r2SCAN with HSE06 band edges predicts that Sn on Zn's site in Zn2Sn2As3N (space group C2) (in equilibrium with the phases into which the crystal would decompose) (remark: further charges may be stable) has an energy of defect formation with the Fermi level at the gap centre of 0.47 eV.
r2SCAN+U gives cubic iron ruthenium oxide (Fe3RuO6) (space group Ia-3) (remark: the magnetic order is undecided) a total magnetic moment per atom of 0.00 μ_B/atom.
r2SCAN gives monoclinic Ag2 S3 Si1 (space group Cc) a formation energy from the elements of -0.46 eV atom⁻¹.
r2SCAN+rVV10 shifted to the HSE06 gap gives CaDyCuTe3 (space group P21/m) a refractive index n for 589 nm light polarised at 28° to the c axis of 3.13, a refractive index at 589 nm in a direction 41° from the a axis of 3.41 and a real part of the refractive index for E ∥ b at 589 nm of 3.47.
r2SCAN+rVV10 with HSE06 band edges predicts that Al on Sn's site in Li2SnSe3 (space group Cc) has an E(0/−1) - E_VBM of 0.81 eV and an E_CBM - E(0/−1) of 1.39 eV.
r2SCAN predicts that trigonal strontium copper tantalum oxide (Sr3Cu2TaO9) (space group P-3m1) has a volume scaling exponent of the magnetic moment of 4.89 and an inverse volume compressibility of 156 GPa.
r2SCAN gives Mg3TeSe2 (space group Immm) (-1% biaxial strain in the (010) plane) a conduction-band effective mass of 0.28 m₀.
r2SCAN gives the (102) surface of tetragonal Hf2Zn intermetallic (space group I4/mmm) a surface formation energy of 2.02 J m-2.
r2SCAN+rVV10 gives a tetragonal MoO2 (101)/hexagonal MoN (11-20) junction a work of separation (WoS) of 3.70 J m-2 and a shortest nearest-neighbour distance across the interface of 2.04 Å.
r2SCAN+rVV10 gives CaCd(OH)2Cl2 (space group P3m1) a compression modulus of 51 GPa.
r2SCAN+rVV10 gives monoclinic Ge1 Li2 Se4 Sn1 (space group Cm) a b-axis hole effective mass of 0.27 m₀, a hole effective mass at 6 degrees from the direction perpendicular to the bc plane of 0.72 m₀ and a m_h* (6° from c) of 3.0 m₀.
r2SCAN+rVV10 predicts that monoclinic Br4 Cl2 K2 Ru1 (space group C2/m) has a Néel temperature of 51 K, a mean-field estimate of the ordering temperature of 67 K, an asymptotic Curie temperature of -67 K, a spin-wave bandwidth of 18 meV, a speed of the fastest magnons of 12 km s⁻¹ and a lowest magnon velocity of 9.3 km s⁻¹.
r2SCAN predicts that cubic TiRuRhAl intermetallic (space group F-43m) ((110)-plane biaxial strain: +1.2%) has a N(E) within ~0.2 eV of E_F of 0.052 states/eV per atom, a strain energy per atom of 4.941 meV atom⁻¹ and a half-trace of the in-plane stress tensor (compression negative) of 5.001 GPa.
r2SCAN+rVV10 gives trigonal Bi3 Cl7 Po1 (space group P3m1) a shortest Bi–Cl distance of 2.73 Å and a shortest Bi–Po distance of 3.08 Å.
r2SCAN gives tetragonal Zr2PdZn intermetallic (space group P4/mmm) an absorption cross section per unit volume of a small sphere in water from 400 to 700 nm of 21 μm²/μm³ and an absorption cross section per unit volume of a small sphere in water from 700 to 1350 nm of 5.3 μm²/μm³.
r2SCAN+rVV10 predicts that cubic silver chromium telluride (AgCr2Te4) (space group Fd-3m) has a stiffness coefficient c11 of 74.7 GPa, a stiffness coefficient c12 of 51.3 GPa and a stiffness coefficient c44 of 12.8 GPa.
r2SCAN predicts that tetragonal Zr4TiAg intermetallic (space group P4/mmm) has a modulus of rigidity (G) of 33.6 GPa, a Young's modulus (Y) of 90.4 GPa, a Poisson's coefficient ν of 0.35, a ρ_calc of 6.74 g/cm3, an inverse volume compressibility of 97.8 GPa and a universal elastic anisotropy (A_U) of 1.4.
r2SCAN with HSE06 band edges predicts that V3Sn on amorphous ZrO2 (remark: a learned potential made the glass; doubtful) has a Schottky barrier height for holes of 3.80 eV.
r2SCAN+U gives rhombohedral silver nickel fluoride (AgNiF6) (space group R-3) a Bader volume averaged over Ag sites of 12.6 Å³, a Bader volume averaged over Ni sites of 6.9 Å³ and a Bader volume averaged over F sites of 13.1 Å³.
r2SCAN+rVV10 with HSE06 band edges gives Mo (110) in contact with baddeleyite-structured ZrO2 (111) a Schottky barrier height for electrons of 1.14 eV.
HSE06 predicts that tetragonal radium indium oxide (Ra3In2O6) (space group I4/mmm) has a theoretical E_g of 1.85 eV.
r2SCAN gives the (110) surface of La3Ag2Zn2Si4 (space group Immm) a vacuum work function of 3.61 eV.
MACE-MPA-0+D3(BJ) (machine-learned potential) predicts that rhombohedral rubidium potassium gold phosphide (RbK4AuP2) (space group R-3m) (remark: without LO-TO splitting) has an ω_max(Γ) of 295 cm-1.
RPBE predicts that cubic CeSn3 intermetallic (space group Pm-3m) (remark: in its own antiferromagnetic order) has a total magnetic moment per atom of 0.00 μ_B/atom.